Simulation summary

double perovskite Ba2MgMoO6 | r2SCAN+rVV10 | volume of the unit cell: 525.2 Å³ | number of formula units Z: 4 | volume per atom: 13.13 Å³
Na2SeO (P63mc) | DFT-PBE | volume of the unit cell: 158.0 Å³ | number of formula units Z: 2
Mg2HfTiO6 (R3, rhombohedral) | hybrid DFT (HSE06) | volume of the unit cell (hexagonal axes): 321.6 Å³ | number of atoms in the cell: 30
Sr2FeRuO6 (C2/m, monoclinic) | r2SCAN+U | volume of the unit cell: 241.6 Å³ | number of formula units Z: 2 | volume per atom: 12.08 Å³
BaCuGa (P-6m2) | HISS | volume of the unit cell (3 atoms): 82.19 Å³
K2NaAlF6 (Fm-3m) | DFT-PBEsol | volume of the unit cell (Z = 4): 535.0 Å³
CuMnAu2O6 (C2/c, monoclinic) | r2SCAN+U | volume of the unit cell: 461.2 Å³ | number of formula units Z: 4
Ag2BaTiS4 (Fddd, orthorhombic) | DFT-PBE | volume of the unit cell (64 atoms): 1545 Å³
CdIr2Sn2 (P-3m1, trigonal) | HISS | volume of the unit cell: 94.92 Å³ | number of formula units Z: 1
Zn2SnS4 (I-42m, tetragonal) | r2SCAN+rVV10 | volume of the unit cell (14 atoms): 308.1 Å³
CdZnSe2 (R-3m, rhombohedral) | PET-MAD-S 1.6 (machine-learned potential) | volume of the unit cell (hexagonal axes, 12 atoms): 249.7 Å³
ThPdPb (P-62m, hexagonal) | r2SCAN+rVV10 | volume of the unit cell (Z = 3): 218.2 Å³ | volume per atom: 24.24 Å³
SrCu2As2 (I4/mmm, tetragonal) | DFT (r2SCAN) | volume of the unit cell (10 atoms): 189.8 Å³
ArC6 (Im-3m, cubic) | DFT-PBE | volume of the unit cell: 98.98 Å³ | number of formula units Z: 2 | volume per atom: 7.070 Å³
TaW7 (P4/mmm, tetragonal) | DFT (r2SCAN) | volume of the unit cell (Z = 1): 129.4 Å³
AuNiIn (P63/mmc, hexagonal) | SevenNet-l3i5 (machine-learned potential) | volume of the unit cell (6 atoms): 99.74 Å³ | volume per atom: 16.62 Å³
BaNb2O5 (Cmmm, orthorhombic) | DFT (r2SCAN) | volume of the unit cell: 205.6 Å³ | number of formula units Z: 2
Na3AsS4 (sodium thioarsenate) (I-43m, cubic) | DFT (LDA) | volume of the unit cell (16 atoms): 324.1 Å³
Pd2Se3 (Pmmn, orthorhombic) | r2SCAN+rVV10 | volume of the unit cell: 236.8 Å³ | number of atoms in the cell: 10
Ta3C2 (R-3m) | DFT (r2SCAN) | volume of the unit cell (hexagonal axes, 15 atoms): 190.8 Å³
Ac2ThNi4 (P6/mmm) | DFT (r2SCAN) | volume of the unit cell (7 atoms): 172.5 Å³
RuCoNi (P3m1, trigonal) | DFT-PBE | volume of the unit cell (Z = 1): 36.20 Å³ | volume per atom: 12.07 Å³
Ag2CdSnTe4 (I-42m, tetragonal) | TM | volume of the unit cell: 528.4 Å³ | number of atoms in the cell: 16
VO(AsO4) (C2) | r2SCAN+rVV10 | volume of the unit cell (14 atoms): 160.4 Å³